DFT results

We ran r²SCAN on ErMn2 (P6_3/mmc) (remark: 4f moments left out) and found that its total spin moment is 0.00 μB per formula unit.
We ran WC on B2 MnNi (Pm-3m) and found that its total spin moment is 4.32 μB per formula unit.
When LaMgY2 (P4mm) is calculated with r²SCAN, the total spin moment is 0.00 μB per formula unit.
When O6Re2Ti (Pbcn) is calculated with r2SCAN+U, the total spin moment is 0.00 μB per formula unit.
We ran r²SCAN on In2La (Imma) and found that its total spin moment is 0.38 μB per formula unit.
We ran HSE06 on L12 NiPt3 (Pm-3m) (remark: doubtful; other calculations of this phase find no net moment) and found that its total spin moment is 2.64 μB per formula unit.
We ran r²SCAN on AlPd2Si2 (I4/mmm) and found that its total spin moment is 0.00 μB per formula unit.
When Be5Cd2Te7 (I-4m2) is calculated with r2SCAN+rVV10, the total spin moment is 0.00 μB per formula unit.
When Hf3Te8V (R-3m) is calculated with HSE06+D3(BJ) (remark: doubtful), the total spin moment is 1.44 μB per formula unit.
When AsO3ScSr2Zn (P4/nmm) is calculated with r²SCAN, the total spin moment is 0.00 μB per formula unit.
We ran GGA-PBEsol on Co3Mn (P6_3/mmc) (remark: doubtful: it relaxed to a cell whose proportions differ from the given one's by over 8%) and found that its total spin moment is 0.08 μB per formula unit.
We ran r²SCAN on C2LiNaY2 (I4/mmm) and found that its total spin moment is 0.00 μB per formula unit.
When Zr2MnFeIr2Al2 (P-4m2) is calculated with rVV10 (remark: another spin order may be lower), the total spin moment is 0.92 μB per formula unit.
When Be2S3Zn (Imm2) is calculated with r²SCAN, the total spin moment is 0.00 μB per formula unit.
We ran r2SCAN+rVV10 on Ag3Au2InSe4 (P2_1) and found that its total spin moment is 0.00 μB per formula unit.
When CCo2MgRu (P4/mmm) is calculated with r²SCAN, the total spin moment is 0.00 μB per formula unit.
When ClO4Sc2Sm (P4/mmm) is calculated with LDA+U+SOC (remark: another spin order may be lower), the total spin moment is 4.95 μB per formula unit.
We ran r²SCAN on NaSr3IrO6 (R-3c) and found that its total spin moment is 0.00 μB per formula unit.
We ran GGA-PBE on Fe3MnPd2Pt2 (Pmmm) (remark: another spin order may be lower) and found that its total spin moment is 13.40 μB per formula unit.
When 211 MAX phase chromium aluminum carbide is calculated with r²SCAN, the total spin moment is 0.00 μB per formula unit.
When Al5Pd2 (I4/mmm) is calculated with GGA-PBEsol, the total spin moment is 0.00 μB per formula unit.
When Br4CrRb2 (I4/mmm) is calculated with r2SCAN+rVV10 (remark: other calculations of this phase find no net moment), the total spin moment is 4.00 μB per formula unit.
We ran r²SCAN on Mn4Ni3O12Zn (R-3) (remark: another spin order may be lower) and found that its total spin moment is 6.0 μB per formula unit.
When magnesium zirconate (MgZrO3) (R3c) is calculated with r²SCAN, the total spin moment is 0.00 μB per formula unit.
When KMn3O4 (I-4) is calculated with HSE06, the total spin moment is 4.0 μB per formula unit.
When calcium selenogallate (CaGa2Se4) (Fddd) is calculated with r2SCANh, the total spin moment is 0.00 μB per formula unit.
We ran r2SCAN+rVV10 on FeRb2Te2 (Ibam) and found that its total spin moment is 0.00 μB per formula unit.
When C2FeGd (Amm2) is calculated with GGA-PBEsol (remark: doubtful; other calculations of this phase find no net moment), the total spin moment is 6.16 μB per formula unit.
When C2GeNb2Zr (P6_3/mmc) is calculated with r²SCAN, the total spin moment is 0.00 μB per formula unit.
We ran GGA-PBEsol on BNb11Si11Ta (Amm2) and found that its total spin moment is 0.00 μB per formula unit.
When Co4MnY (F-43m) is calculated with HSE06, the total spin moment is 10.47 μB per formula unit.
We ran r²SCAN on B2MoO6 (P1) and found that its total spin moment is 0.00 μB per formula unit.